| formula | symmetry | functional | remark | result |
|---|---|---|---|---|
| trigonal lanthanum lutetium oxide | P3m1 | revPBE | - | conventional cell volume (5 atoms) 74.77 Å³ |
| ZnWO4 | P2/c | r²SCANh | - | volume of the conventional unit cell (Z = 2) 130.7 Å³ |
| trigonal Mg3In6Te8 | P-3m1 | r²SCAN+rVV10 | - | unit cell volume (17 atoms) 504.0 Å³; volume per atom 29.65 Å³ |
| antiperovskite Ni3GaN | - | PET-OMat-S (machine-learned potential) | - | volume of the unit cell (5 atoms) 53.80 Å³ |
| hexagonal CaTiO2 | P63/mmc | HSE06 | - | unit cell volume 88.48 Å³; number of formula units Z 2; volume per atom 11.06 Å³ |
| orthorhombic AgCuGaBS4 | P2221 | r²SCAN+rVV10 | - | cell volume (16 atoms) 276.5 Å³ |
| monoclinic gold monosulfide | C2/m | r²SCAN+rVV10 | - | unit-cell volume (Z = 4) 167.4 Å³ |
| orthorhombic In3B2P2As3 | Imm2 | PBEsol | doubtful: it relaxed to a cell whose proportions differ from the given one's by over 8% | volume of the conventional unit cell 411.0 Å³; number of atoms in the cell 20 |
| triclinic Ru4Ir6Sb11Te9 | P1 | r²SCAN+rVV10 | - | unit cell volume 669.0 Å³; number of formula units Z 1 |
| Co2Ta9S6 | P-62m | r²SCAN | - | cell volume 302.9 Å³; number of formula units Z 1; volume per atom 17.82 Å³ |
| YZr4O9 | P1 | r²SCAN+D3(BJ) | - | volume of the unit cell (14 atoms) 169.8 Å³; volume per atom 12.13 Å³ |
| Tm3As2S | Immm | r²SCAN | - | cell volume 266.4 Å³; number of formula units Z 2; volume per atom 22.20 Å³ |
| tetragonal Mg2Sc3Hf | P4/mmm | PBEsol | - | volume of the unit cell (Z = 1) 136.0 Å³; volume per atom 22.67 Å³ |
| rock-salt scandium monoselenide | - | PBEsol | - | unit-cell volume (Z = 4) 156.9 Å³ |
| AlB3As4 | Pmm2 | PBE+D3(BJ) | - | conventional cell volume 154.1 Å³; number of atoms in the cell 8 |
| cubic RhPSe | P213 | PET-MAD-S 1.6 (machine-learned potential) | - | cell volume V 198.3 Å³; number of atoms in the cell 12 |
| tetragonal KCaSb | P4/nmm | PBE | - | unit cell volume (6 atoms) 237.4 Å³ |
| orthorhombic ScInN2 | Pmn21 | LDA | - | volume of the unit cell 115.6 Å³; number of formula units Z 2 |
| hexagonal Y3CF5 | P-62m | PET-MAD-S 1.6 (machine-learned potential) | - | unit cell volume (9 atoms) 129.3 Å³ |
| HgZn3STe3 | P3m1 | r²SCAN+rVV10 | - | volume of the unit cell 219.1 Å³; number of atoms in the cell 8; volume per atom 27.39 Å³ |
| trigonal RbLiSnCl6 | P312 | SevenNet-0 (machine-learned potential) | - | conventional cell volume (Z = 1) 280.4 Å³ |
| orthorhombic Rb2AgBiSe4 | Fddd | r²SCAN+rVV10 | - | cell volume (Z = 8) 1990 Å³; volume per atom 31.09 Å³ |
| luzonite-type In3GaAs4 | P-43m | LDA | - | volume of the unit cell 210.4 Å³; number of formula units Z 1; volume per atom 26.30 Å³ |
| rhombohedral NiAgPt2 | R-3m | MACE-MPA-0 (machine-learned potential) | - | unit cell volume (hexagonal axes, Z = 3) 180.0 Å³ |
| tetragonal Ta2RuCu | P4mm | PET-OMat-S (machine-learned potential) | - | volume of the conventional unit cell (4 atoms) 62.45 Å³ |
| InYCu4 | F-43m | r²SCAN-L | - | cell volume 376.5 Å³; number of atoms in the cell 24 |
| tetragonal platinum monosulfide | P42/mmc | r²SCAN | - | unit-cell volume 74.69 Å³; number of atoms in the cell 4; volume per atom 18.67 Å³ |
| LiRuO3 | R-3m | PBEsol | - | unit cell volume (hexagonal axes, Z = 6) 358.7 Å³; volume per atom 11.96 Å³ |
| Ba2TiO4 | I4/mmm | r²SCAN | - | cell volume (Z = 2) 214.3 Å³ |
| orthorhombic NiOBr | Pmmn | rVV10 | - | cell volume (6 atoms) 98.69 Å³; volume per atom 16.45 Å³ |
| hexagonal ZrIrSn | P-62m | r²SCAN | - | unit cell volume 173.5 Å³; number of formula units Z 3 |
| orthorhombic Fe2HfSi2 | Pbcm | PBE | - | unit cell volume 262.1 Å³; number of atoms in the cell 20 |